DFT results

Y8CTe4S3 in R-3m / DFT-r2SCAN / D(EF) with spin-orbit interaction 0.34 per eV per atom
Pt₅Fe₄ in I4/mmm, no. 139 / EAM (force field) / V/N 13 Å³ per atom
AlGa₂PSb₂ in I-4m2, no. 119 / DFT-r2SCAN / computed minimum direct band gap 0.924 eV
RhSc₂Si₂ in C2/m, no. 12 / DFT-r2SCAN / B0 130 GPa
Si3C in P-4m2, electrons / r2SCAN + SOC (remark: The undoped crystal's own electrons and holes change the coefficient by 10 μV/K or more up to 10²⁰ per cm³ at 300 K, up to 10²⁰ at 600 K and up to 10²¹ at 900 K, and the second set's often at heavier doping and lower temperature too. Those values, of which some even have their sign reversed, hang on the overlap, and on giving electrons and holes the same relaxation time. r2SCAN can close a real gap. HSE06 gives these bands no gap) / thermopower at 300 K for a doping level of 1e+18 cm⁻³ 12 μV/K / thermopower at 300 K for a doping level of 1e+19 cm⁻³ 11 μV/K / thermopower at 300 K for a doping level of 1e+20 cm⁻³ 2 μV/K / thermopower at 300 K for a doping level of 1e+21 cm⁻³ -21 μV/K
Sn₁₅Au₂Ba₂ in C2/m, no. 12 / DFT-r2SCAN / magnetic moment per atom 0.0 μB/atom
zinc-blende InP in F-43m, Sn on In's site next to a vacancy of In / DFT-HSE06 (remark: Sn_In–v_In(+1) can rearrange into a lower defect; Sn_In–v_In can rearrange into a lower defect; another spin is within 0.1 eV) / net spin magnetic moment ms at defect charge +1 1 μB
Zn₄YCa₂Ge₄ in Immm, no. 71 / DFT-r2SCAN / avg. Im ε_inter for λ from 800 to 2500 nm 14
Ga₅NiGd₃ in P-62m, no. 189 / DFT-r2SCAN / number of 5d electrons per gadolinium atom in filled states 2.2 / occupied Gd 5d band center relative to the Fermi level -2.36 eV / number of 4f electrons per gadolinium atom in filled states 7.0 / occupied Gd 4f band center relative to the Fermi level -5.17 eV / number of 3d electrons per nickel atom in filled states 8.8 / occupied Ni 3d band center relative to the Fermi level -2.07 eV
ReWTi in Cmcm, no. 63 / DFT-r2SCAN / V/N 15 Å³ per atom
BaAg2Al in R-3m / DFT-r2SCAN / closest Ag–Al contact distance 2.71 angstrom / closest Ba–Ag contact distance 3.39 angstrom
V₃CSe₃ in P2₁/m, no. 11 / DFT-r2SCAN / V/N 17 Å³ per atom
AuPtPd₂Mg₄ in R-3m, no. 166 / DFT-r2SCAN / real part of the dielectric constant at a wavelength of 633 nm -11 / imaginary part of the dielectric function at 633 nm 7.3
Sn₂B₂O₅ in P1, no. 1 / DFT-r2SCAN / splitting of the top two valence bands 0.12 eV
lithium niobite (LiNbO₂), +2% uniaxial strain along [11-20] / DFT-PBEsol / lowest Γ-point phonon frequency excluding acoustic modes (imaginary reported as negative) 67.04 cm-1
Zn₄Y₃Si₄ in Immm, no. 71 / DFT-r2SCAN / elastic modulus c11 147 GPa / elastic modulus c12 50.0 GPa / elastic modulus c13 54.1 GPa / elastic modulus c22 196 GPa / elastic modulus c23 57.3 GPa / elastic modulus c33 201 GPa